{"compound": "BiCa2O6Sb", "space_group": "R-3, rhombohedral", "method": "PBEsol", "c13 [GPa]": 74.60, "c33 [GPa]": 169.2, "c44 [GPa]": 58.40, "Poisson's ratio from the Hill-averaged bulk and shear moduli": 0.294}